First-principles data

NaCmF<sub>4</sub> [P3, No. 143]
functional: DFT (r2SCAN)
Cm-site μ<sub>spin</sub> magnitude (incl. SO coupling): 6.31 μ_B
net spin magnetic moment including spin–orbit interaction: 2.28 μB per formula unit

RbYbSiS<sub>4</sub> [P2<sub>1</sub>2<sub>1</sub>2<sub>1</sub>, No. 19]
functional: r2SCAN+rVV10
magnitude of the spin contribution to the ytterbium magnetic moment in the presence of SOC: 0.66 μ_B

Ce<sub>6</sub>TaO<sub>12</sub> [R-3, No. 148]
functional: r2SCAN+U
magnitude of the spin contribution to the cerium magnetic moment in the presence of SOC: 0.77 μ_B
net spin magnetic moment including spin–orbit interaction: 4.94 μB per formula unit

Pu<sub>2</sub>H<sub>2</sub>TeSe [P-3m1, No. 164]
functional: DFT (r2SCAN)
magnitude of the spin contribution to the plutonium magnetic moment in the presence of SOC: 4.17 μ_B
net spin magnetic moment including spin–orbit interaction: 9.68 μB per formula unit

HfTiFe<sub>4</sub> [P-3m1, No. 164]
functional: DFT (r2SCAN)
magnitude of the spin contribution to the hafnium magnetic moment in the presence of SOC: 0.54 μ_B
magnitude of the spin contribution to the titanium magnetic moment in the presence of SOC: 1.09 μ_B
magnitude of the spin contribution to the iron magnetic moment in the presence of SOC: 2.51 μ_B
net spin magnetic moment including spin–orbit interaction: 7.11 μB per formula unit

filled skutterudite YbFe<sub>4</sub>Sb<sub>12</sub>
functional: DFT (r2SCAN)
magnitude of the spin contribution to the iron magnetic moment in the presence of SOC: 1.42 μ_B

Rb<sub>2</sub>UPo<sub>3</sub> [C2/m, No. 12]
functional: r2SCAN+rVV10
magnitude of the spin contribution to the uranium magnetic moment in the presence of SOC: 2.27 μ_B

TaNb<sub>2</sub>Mn<sub>8</sub>Al [P3m1, No. 156]
functional: DFT (r2SCAN)
magnitude of the spin contribution to the niobium magnetic moment in the presence of SOC: 0.20 μ_B
magnitude of the spin contribution to the manganese magnetic moment in the presence of SOC: 2.74 μ_B

AgIrF<sub>6</sub> [C2/m, No. 12]
functional: DFT (r2SCAN)
magnitude of the spin contribution to the iridium magnetic moment in the presence of SOC: 0.72 μ_B

Np<sub>2</sub>O<sub>3</sub>Cl<sub>4</sub> [P-1, No. 2]
functional: r2SCAN+rVV10
magnitude of the spin contribution to the neptunium magnetic moment in the presence of SOC: 1.61 μ_B

Ba<sub>2</sub>AgTeO<sub>6</sub> [Fm-3m, No. 225]
functional: DFT (r2SCAN)
magnitude of the spin contribution to the silver magnetic moment in the presence of SOC: 0.36 μ_B
net spin magnetic moment including spin–orbit interaction: 0.76 μB per formula unit